Sc6C2NS2 in C2/m by r²SCAN → bulk elastic modulus 120 GPa
LaCaC4 in C2/m by r²SCAN → bulk elastic modulus 76 GPa